tetragonal europium hydride bromide (EuHBr) in P4/nmm
functional: r²SCAN
equilibrium crystal shape (ECS) elongation: 1
equilibrium crystal shape (ECS) flatness: 3.82
Wulff area fraction of the main facet family: 65 %
weighted surface energy of the Wulff shape: 0.27 J/m2
formation energy of a 5 nm nanoparticle: -1.501 eV atom⁻¹
proportion of the equilibrium crystal habit covered by {001} faces: 65 %